DFT results

manganese tungsten fluoride (MnWF5) [No. 8] | r2SCAN+U | energy of formation: -2.61 eV per atom